{"formula": "ordered Rb0.25Na0.75MgF3", "sg": "Pmc21, #26", "xc": "r²SCAN, of the electrons alone, at long wavelengths", "refractive index": 1.400, "birefringence": 0.004}
{"formula": "AgRhS2", "sg": "R3m, #160", "xc": "r²SCAN, of the electrons alone, at long wavelengths", "refractive index": 3.809, "birefringence": 0.173}